## monoclinic Bi2InS4Cl (space group C2/m, no. 12)
optB86b-vdW results
crystal density: 6.21 g/cm³
energy above the convex hull of competing phases: -21 meV/atom

## CsCl-type caesium iodide (space group Pm-3m, no. 221)
r2SCAN+rVV10 results
crystal density: 4.62 g/cm³
energy above the convex hull of competing phases: -305 meV/atom
cohesive energy: 2.92 eV atom⁻¹
expt.: density = 4.52 g/cm³ (single crystal, 293 K), cohesive energy = 534 kJ/mol (heats of formation)

## zinc blende cuprous chloride (space group F-43m, no. 216)
r2SCAN+rVV10 results
crystal density: 4.36 g/cm³
cohesive energy: 3.30 eV atom⁻¹
expt.: density = 4.136 g/cm³ (nantokite, synthetic), cohesive energy = 3.16 eV per atom (heats of formation)

## orthorhombic LiDyTi2O6 (space group Pmc21, no. 26)
r2SCAN results
crystal density: 5.55 g/cm³
energy above the convex hull of competing phases: -10 meV/atom

## triclinic CsAu(OH)2 (space group P1, no. 1)
r2SCAN results
crystal density: 5.09 g/cm³
energy above the convex hull of competing phases: 50 meV/atom
cohesive energy: 3.43 eV atom⁻¹

## orthorhombic InZrCl4F (space group Pmmn, no. 59)
r2SCAN+rVV10 results
crystal density: 3.47 g/cm³
energy above the convex hull of competing phases: 28 meV/atom
cohesive energy: 4.29 eV atom⁻¹

## Cs10Cu9Br6Cl14 (space group P-1)
r2SCAN results
crystal density: 3.45 g/cm³
energy above the convex hull of competing phases: 29 meV/atom
cohesive energy: 3.15 eV atom⁻¹

## rhombohedral Mn3TiO6 (space group R3, no. 146)
r2SCAN+U results
crystal density: 4.84 g/cm³
energy above the convex hull of competing phases: 30 meV/atom